formula  space group  case  functional  remark  result  expt.
manganese tantalum nitride MnTaN  P4/nmm  j: 0.38, double counting: following, bands: pbesol, kelvin: 600  PBEsol+DMFT at 600 K with J = 0.38 eV, paramagnetic  -  PM-state E_gap (DMFT) 0.0 eV; ratio of the DMFT effective mass to the band mass 1.49; Sommerfeld coefficient γ per formula unit from DMFT 12.6 mJ/(mol K²); max. long-lived local moment mz (DMFT, PM phase) 0.57 μB; largest instantaneous local magnetic moment along one axis from DMFT 1.77 μB  -
Sc5Co2Pd4Sn2Sb3  I-4m2  double counting: fixed, bands: pbesol, kelvin: 600  PBEsol+DMFT at 600 K with a fixed double counting, paramagnetic  -  PM-state E_gap (DMFT) 0.0 eV; ratio of the DMFT effective mass to the band mass 2.33; Sommerfeld coefficient γ per formula unit from DMFT 64.4 mJ/(mol K²); max. long-lived local moment mz (DMFT, PM phase) 0.80 μB; largest instantaneous local magnetic moment along one axis from DMFT 1.55 μB  -
cobalt palladium telluride CoPd5Te  P4/mmm  double counting: fixed, bands: pbesol, kelvin: 600  PBEsol+DMFT at 600 K with a fixed double counting, paramagnetic  -  PM-state E_gap (DMFT) 0.0 eV; max. long-lived local moment mz (DMFT, PM phase) 1.93 μB; largest instantaneous local magnetic moment along one axis from DMFT 2.02 μB  -
Co-Pd-Cu compound CoPd3Cu4  Im-3m  double counting: fixed, bands: r2scan, kelvin: 600  r2SCAN+DMFT at 600 K with a fixed double counting, paramagnetic  -  PM-state E_gap (DMFT) 0.0 eV; max. long-lived local moment mz (DMFT, PM phase) 1.80 μB; largest instantaneous local magnetic moment along one axis from DMFT 1.92 μB  -
YMn2GeC  Cmcm  double counting: fixed, bands: pbesol, kelvin: 600  PBEsol+DMFT at 600 K with a fixed double counting, paramagnetic  -  PM-state E_gap (DMFT) 0.0 eV; ratio of the DMFT effective mass to the band mass 3.60; Sommerfeld coefficient γ per formula unit from DMFT 72.7 mJ/(mol K²); max. long-lived local moment mz (DMFT, PM phase) 1.70 μB; largest instantaneous local magnetic moment along one axis from DMFT 2.51 μB  -
lithium manganese tin oxide Li8Mn3Sn4O15  Cm  double counting: following, kelvin: 600  r2SCAN+DMFT at 600 K, paramagnetic  -  PM-state E_gap (DMFT) 2.5 eV; max. long-lived local moment mz (DMFT, PM phase) 4.76 μB; largest instantaneous local magnetic moment along one axis from DMFT 4.78 μB  -
hafnium tungsten cobalt silicide Hf2W4Co6Si  R-3m  double counting: fixed, bands: r2scan, kelvin: 600  r2SCAN+DMFT at 600 K with a fixed double counting, paramagnetic  -  PM-state E_gap (DMFT) 0.0 eV; ratio of the DMFT effective mass to the band mass 1.20; Sommerfeld coefficient γ per formula unit from DMFT 20.5 mJ/(mol K²); max. long-lived local moment mz (DMFT, PM phase) 0.10 μB; largest instantaneous local magnetic moment along one axis from DMFT 1.42 μB  -
V-Pd-Au compound V2PdAu2  Immm  double counting: fixed, bands: pbesol, kelvin: 600  PBEsol+DMFT at 600 K with a fixed double counting, paramagnetic  -  PM-state E_gap (DMFT) 0.0 eV; ratio of the DMFT effective mass to the band mass 2.58; Sommerfeld coefficient γ per formula unit from DMFT 41.7 mJ/(mol K²); max. long-lived local moment mz (DMFT, PM phase) 1.55 μB; largest instantaneous local magnetic moment along one axis from DMFT 2.45 μB  -
calcium lanthanum iron carbide CaLa2Fe3C6  Amm2  double counting: fixed, bands: r2scan, kelvin: 600  r2SCAN+DMFT at 600 K with a fixed double counting, paramagnetic  -  PM-state E_gap (DMFT) 0.0 eV; max. long-lived local moment mz (DMFT, PM phase) 0.72 μB; largest instantaneous local magnetic moment along one axis from DMFT 1.88 μB  -
Ti-Co-Pd compound Ti2CoPd5  I4/mmm  double counting: fixed, bands: pbesol, kelvin: 600  PBEsol+DMFT at 600 K with a fixed double counting, paramagnetic  -  PM-state E_gap (DMFT) 0.0 eV; ratio of the DMFT effective mass to the band mass 1.89; Sommerfeld coefficient γ per formula unit from DMFT 35.1 mJ/(mol K²); max. long-lived local moment mz (DMFT, PM phase) 0.72 μB; largest instantaneous local magnetic moment along one axis from DMFT 1.61 μB  -
LiFe3Ni3SiP3  P-6m2  double counting: fixed, kelvin: 600  PBEsol+DMFT at 600 K with a fixed double counting, paramagnetic  -  PM-state E_gap (DMFT) 0.0 eV; ratio of the DMFT effective mass to the band mass 2.00; Sommerfeld coefficient γ per formula unit from DMFT 72.8 mJ/(mol K²); max. long-lived local moment mz (DMFT, PM phase) 0.80 μB; largest instantaneous local magnetic moment along one axis from DMFT 1.88 μB  -
calcium iron palladium arsenide Ca3Fe2Pd2As4  C2/m  double counting: fixed, bands: r2scan, kelvin: 600  r2SCAN+DMFT at 600 K with a fixed double counting, paramagnetic  -  PM-state E_gap (DMFT) 0.0 eV; max. long-lived local moment mz (DMFT, PM phase) 2.16 μB; largest instantaneous local magnetic moment along one axis from DMFT 2.55 μB  -
Sc-Co-Pd compound ScCoPd2  P4/mmm  double counting: fixed, bands: pbesol, kelvin: 600  PBEsol+DMFT at 600 K with a fixed double counting, paramagnetic  -  PM-state E_gap (DMFT) 0.0 eV; max. long-lived local moment mz (DMFT, PM phase) 1.45 μB; largest instantaneous local magnetic moment along one axis from DMFT 1.75 μB  -
Ti5Si3  P63/mcm  -  PBEsol+DMFT at 600 K with a fixed double counting, paramagnetic  -  PM-state E_gap (DMFT) 0.0 eV; ratio of the DMFT effective mass to the band mass 1.22; Sommerfeld coefficient γ per formula unit from DMFT 12.9 mJ/(mol K²); largest instantaneous local magnetic moment along one axis from DMFT 1.64 μB; max. long-lived local moment mz (DMFT, PM phase) 0.16 μB  band gap 0 eV (metallic, no gap)
Cu3O4  Fm-3m  double counting: following, bands: pbesol, kelvin: 600  PBEsol+DMFT at 600 K, paramagnetic  -  PM-state E_gap (DMFT) 0.0 eV; ratio of the DMFT effective mass to the band mass 1.41; Sommerfeld coefficient γ per formula unit from DMFT 10.6 mJ/(mol K²); max. long-lived local moment mz (DMFT, PM phase) 0.15 μB; largest instantaneous local magnetic moment along one axis from DMFT 0.84 μB  -
Fe8B15C  P1  double counting: fixed, bands: pbesol, kelvin: 600  PBEsol+DMFT at 600 K with a fixed double counting, paramagnetic  -  PM-state E_gap (DMFT) 0.0 eV; ratio of the DMFT effective mass to the band mass 1.30; Sommerfeld coefficient γ per formula unit from DMFT 24.2 mJ/(mol K²); max. long-lived local moment mz (DMFT, PM phase) 0.25 μB; largest instantaneous local magnetic moment along one axis from DMFT 1.68 μB  -
calcium manganese silicide CaMn2Si2  I4/mmm  double counting: fixed, kelvin: 600  r2SCAN+DMFT at 600 K with a fixed double counting, paramagnetic  -  PM-state E_gap (DMFT) 0.0 eV; max. long-lived local moment mz (DMFT, PM phase) 2.44 μB; largest instantaneous local magnetic moment along one axis from DMFT 2.92 μB  -
manganese tin germanide Mn3SnGe2  P6/mmm  -  PBEsol+DMFT at 600 K with a fixed double counting, paramagnetic  -  PM-state E_gap (DMFT) 0.0 eV; largest instantaneous local magnetic moment along one axis from DMFT 2.85 μB; DMFT persistent local moment 2.32 μB  -
CoNi4Be  P4/mmm  -  PBEsol+DMFT at 600 K with a fixed double counting, paramagnetic  -  PM-state E_gap (DMFT) 0.0 eV; ratio of the DMFT effective mass to the band mass 2.19; Sommerfeld coefficient γ per formula unit from DMFT 91.9 mJ/(mol K²); largest instantaneous local magnetic moment along one axis from DMFT 1.68 μB; max. long-lived local moment mz (DMFT, PM phase) 1.08 μB  -
titanium niobium carbide TiNb2C2  C2/c  -  r2SCAN+DMFT at 600 K with a fixed double counting, paramagnetic  -  PM-state E_gap (DMFT) 0.0 eV; ratio of the DMFT effective mass to the band mass 1.10; Sommerfeld coefficient γ per formula unit from DMFT 8.8 mJ/(mol K²); largest instantaneous local magnetic moment along one axis from DMFT 1.69 μB; max. long-lived local moment mz (DMFT, PM phase) 0.10 μB  -
YNi2  Fd-3m  -  r2SCAN+DMFT at 600 K with a fixed double counting, paramagnetic  -  PM-state E_gap (DMFT) 0.0 eV; ratio of the DMFT effective mass to the band mass 1.18; Sommerfeld coefficient γ per formula unit from DMFT 2.7 mJ/(mol K²); largest instantaneous local magnetic moment along one axis from DMFT 1.00 μB; max. long-lived local moment mz (DMFT, PM phase) 0.02 μB  -
terbium chromium carbide Tb2Cr2C3  C2/m  u: 3.2, double counting: fixed, bands: r2scan, kelvin: 600  r2SCAN+DMFT at 600 K with U = 3.2 eV and a fixed double counting, paramagnetic  4f levels left out; 4f moments left out  PM-state E_gap (DMFT) 0.0 eV; ratio of the DMFT effective mass to the band mass 1.13; Sommerfeld coefficient γ per formula unit from DMFT 11.3 mJ/(mol K²); max. long-lived local moment mz (DMFT, PM phase) 0.21 μB; largest instantaneous local magnetic moment along one axis from DMFT 1.831 μB  -
MnFe6Si  Cmmm  -  r2SCAN+DMFT at 600 K with a fixed double counting, paramagnetic  -  PM-state E_gap (DMFT) 0.0 eV; largest instantaneous local magnetic moment along one axis from DMFT 2.43 μB; max. long-lived local moment mz (DMFT, PM phase) 1.46 μB  -
V5Al2C3  R-3m  -  r2SCAN+DMFT at 600 K with a fixed double counting, paramagnetic  -  PM-state E_gap (DMFT) 0.0 eV; ratio of the DMFT effective mass to the band mass 1.19; Sommerfeld coefficient γ per formula unit from DMFT 14.1 mJ/(mol K²); largest instantaneous local magnetic moment along one axis from DMFT 1.77 μB; max. long-lived local moment mz (DMFT, PM phase) 0.12 μB  -
chromium aluminum carbide CrAl4C4  P63/mmc  double counting: fixed, bands: r2scan, kelvin: 600  r2SCAN+DMFT at 600 K with a fixed double counting, paramagnetic  -  PM-state E_gap (DMFT) 0.0 eV; max. long-lived local moment mz (DMFT, PM phase) 0.69 μB; largest instantaneous local magnetic moment along one axis from DMFT 2.00 μB  -
nickel palladium selenide NiPd5Se  P4/mmm  double counting: fixed, bands: r2scan, kelvin: 600  r2SCAN+DMFT at 600 K with a fixed double counting, paramagnetic  -  PM-state E_gap (DMFT) 0.0 eV; max. long-lived local moment mz (DMFT, PM phase) 0.81 μB; largest instantaneous local magnetic moment along one axis from DMFT 1.05 μB  -
niobium manganese beryllium silicide Nb6Mn6BeSi5  P-62m  double counting: fixed, bands: r2scan, kelvin: 600  r2SCAN+DMFT at 600 K with a fixed double counting, paramagnetic  -  PM-state E_gap (DMFT) 0.0 eV; max. long-lived local moment mz (DMFT, PM phase) 0.66 μB; largest instantaneous local magnetic moment along one axis from DMFT 2.12 μB  -
Ca5La3Ni2Ti4N12  Amm2  double counting: fixed, bands: pbesol, kelvin: 600  PBEsol+DMFT at 600 K with a fixed double counting, paramagnetic  -  PM-state E_gap (DMFT) 0.0 eV; ratio of the DMFT effective mass to the band mass 2.06; Sommerfeld coefficient γ per formula unit from DMFT 63.7 mJ/(mol K²); max. long-lived local moment mz (DMFT, PM phase) 0.49 μB; largest instantaneous local magnetic moment along one axis from DMFT 1.10 μB  -
niobium sulfide Nb2S3  P21/m  -  r2SCAN+DMFT at 600 K with a fixed double counting, paramagnetic  -  PM-state E_gap (DMFT) 0.0 eV; ratio of the DMFT effective mass to the band mass 1.13; Sommerfeld coefficient γ per formula unit from DMFT 6.7 mJ/(mol K²); largest instantaneous local magnetic moment along one axis from DMFT 1.67 μB; max. long-lived local moment mz (DMFT, PM phase) 0.16 μB  -
cobalt molybdenum nitride Co3Mo8N12  P-31m  j: 1.25, double counting: fixed, bands: r2scan, kelvin: 600  r2SCAN+DMFT at 600 K with J = 1.25 eV and a fixed double counting, paramagnetic  -  PM-state E_gap (DMFT) 0.0 eV; max. long-lived local moment mz (DMFT, PM phase) 1.76 μB; largest instantaneous local magnetic moment along one axis from DMFT 2.04 μB  -
Mn-Co-Al compound MnCo5Al2  I4/mmm  double counting: fixed, kelvin: 600  r2SCAN+DMFT at 600 K with a fixed double counting, paramagnetic  -  PM-state E_gap (DMFT) 0.0 eV; max. long-lived local moment mz (DMFT, PM phase) 3.16 μB; largest instantaneous local magnetic moment along one axis from DMFT 3.42 μB  -
Nb2B  I4/mcm  -  PBEsol+DMFT at 600 K with a fixed double counting, paramagnetic  -  PM-state E_gap (DMFT) 0.0 eV; ratio of the DMFT effective mass to the band mass 1.08; Sommerfeld coefficient γ per formula unit from DMFT 4.5 mJ/(mol K²); largest instantaneous local magnetic moment along one axis from DMFT 1.70 μB; max. long-lived local moment mz (DMFT, PM phase) 0.05 μB  -